Calculated properties

| compound | space group | case | theory | remark | result |
|---|---|---|---|---|---|
| Ta2MoCr | P4/mmm | - | r2SCAN | - | DOS at EF with SOC 0.82 per eV per atom |
| tetragonal dimagnesium titanate | - | fluorine dopant on an oxygen site, site 8d at 0.03 0.26 0.75 | r2SCAN with HSE06 band edges | further charges may be stable | ZPL (h⁺ capture at q = 0) 3.93 eV; Franck–Condon shift for hole capture at charge 0 1.12 eV; avg. phonon energy (h⁺ capture at q = 0) 73 meV; S (Huang–Rhys, lower bound) for h⁺ capture at q = 0 15.3; classical barrier for nonradiative hole capture in charge state 0 1.75 eV; emission peak energy for radiative hole capture in charge state 0 2.81 eV |
| rock-salt cadmium(II) telluride | Fm-3m | -1.5% biaxial strain in the (111) plane | LAK | - | density of states N(E) averaged over approximately EF ± 0.2 eV 0.416 states/eV per atom; average vF 4.557 10⁵ m/s; energy difference ΔE with respect to the unstrained lattice 3.144 meV per atom; ⟨σ∥⟩ (tension positive) -1.138 GPa |
| cubic ZrFeIrIn | F-43m | - | PBEsol | - | calculated bandgap 0.00 eV |